| compound | space group | theory | remark | result |
|---|---|---|---|---|
| melt-quenched amorphous FeZrC (atomic ratio Fe:Zr:C = 74:17:9) | - | r2SCAN | a learned potential made the glass | density 7.26 g cm⁻³ |
| rhombohedral Sc<sub>4</sub>PtNi<sub>2</sub>Sn | No. 166 | r2SCAN | - | density 7.092 g cm⁻³; average nearest-neighbor distance 2.768 Å; a-axis lattice constant 4.646 Å; unit cell dimension c 22.96 Å; average Sn-site bond length (14 nearest neighbors) 3.033 Å |
| rhombohedral Zr<sub>5</sub>C<sub>4</sub>O | No. 166 | r2SCAN | - | density 6.67 g cm⁻³; decomposition energy (negative if stable) 49 meV per atom; atomisation energy per atom 7.56 eV atom⁻¹; D(E<sub>F</sub>) 0.30 per eV per atom |
| orthorhombic Sr<sub>4</sub>CoN<sub>3</sub> | No. 65 | r2SCAN | - | density 4.33 g cm⁻³; decomposition energy (negative if stable) 95 meV per atom; atomisation energy per atom 3.88 eV atom⁻¹ |